First-principles data

[r²SCAN+SOC] CH4CsN3 in Pnma, electrons: Seebeck coefficient α for a doping density of 1e+18/cm³ at 900 K = -767 μV/K, Seebeck coefficient α for a doping density of 1e+19/cm³ at 900 K = -568 μV/K, Seebeck coefficient α for a doping density of 1e+20/cm³ at 900 K = -369 μV/K, Seebeck coefficient α for a doping density of 1e+21/cm³ at 900 K = -166 μV/K
[r²SCAN] glassy Co73Nb14Fe13 (remark: a learned potential made the glass): harmonic lattice specific heat CV at 100 K = 0.222 J g⁻¹ K⁻¹, harmonic lattice specific heat CV at 150 K = 0.296 J g⁻¹ K⁻¹, harmonic lattice specific heat CV at 200 K = 0.333 J g⁻¹ K⁻¹, harmonic lattice specific heat CV at 250 K = 0.353 J g⁻¹ K⁻¹, harmonic lattice specific heat CV at 300 K = 0.364 J g⁻¹ K⁻¹, harmonic lattice specific heat CV at 400 K = 0.377 J g⁻¹ K⁻¹
[r²SCAN+rVV10] InAs2Se6 in C2/c, (11-1)-oriented surface, Se-terminated, with Se and AsSe2 beneath: outward displacement of the outermost Se atoms relative to the slab centre = -0.35 Å
[r²SCAN+SOC] PtSnSe in Pca21 (remark: The undoped crystal's own electrons and holes change the coefficient by 10 μV/K or more up to 10¹⁹ per cm³ at 600 K and up to 10²⁰ at 900 K, and the second set's often at heavier doping and lower temperature too. Those values, of which some even have their sign reversed, hang on the gap, and on giving electrons and holes the same relaxation time. r2SCAN usually makes a gap too narrow. HSE06 gives these bands a gap of 0.67 eV): electrical conductivity per relaxation time σ/τ of the undoped material at 300 K = 0.00044 ×10¹⁸ per Ω m s, electrical conductivity per relaxation time σ/τ of the undoped material at 600 K = 0.12 ×10¹⁸ per Ω m s, electrical conductivity per relaxation time σ/τ of the undoped material at 900 K = 1.0 ×10¹⁸ per Ω m s
[r²SCAN+rVV10] KOH·4H2O in P21/c: hole DOS mass mdh = 21 m0, NV (300 K) = 2.5e+21 cm⁻³, energy offset between the first and second valence bands = 0.00 eV
[r²SCAN] Ni2PdGa in P4/mmm: μ0M = 0.22 T, Fermi-level spin polarization = -63 %
[r²SCAN] LaTa2Ni9 in R-3m: electron occupation of the 5d subshell per lanthanum atom = 2.8, barycentre of the filled part of the La 5d band referenced to the Fermi energy = -2.97 eV, electron occupation of the 4f subshell per lanthanum atom = 0.3, barycentre of the filled part of the La 4f band referenced to the Fermi energy = -1.92 eV, electron occupation of the 5d subshell per tantalum atom = 4.0, barycentre of the filled part of the Ta 5d band referenced to the Fermi energy = -3.07 eV
[r²SCAN+rVV10] BaMnZnP in P4/nmm: max. atomic-sphere spin moment ms = 3.59 μB
[HSE06+SOC] BaSb in P-62m: a-axis electrical conductivity per relaxation time σ/τ of the undoped material at 300 K = 3.3e-05 ×10¹⁸ per Ω m s, a-axis electrical conductivity per relaxation time σ/τ of the undoped material at 600 K = 0.011 ×10¹⁸ per Ω m s, a-axis electrical conductivity per relaxation time σ/τ of the undoped material at 900 K = 0.092 ×10¹⁸ per Ω m s, σc/τ (undoped, 300 K) = 0.00026 ×10¹⁸ per Ω m s, σc/τ (undoped, 600 K) = 0.10 ×10¹⁸ per Ω m s, σc/τ (undoped, 900 K) = 1.0 ×10¹⁸ per Ω m s
[r²SCAN+rVV10] NaInPaCl6 in P-31c: CBM effective mass = 36.00 m0
[r²SCAN] BaPtCu in P-6m2: electronic density of states N(EF) with SO coupling = 0.37 per eV per atom
[PBEsol+D3] GeSSe in Ima2 (remark: without LO-TO splitting): highest Γ-point phonon frequency = 412 cm⁻¹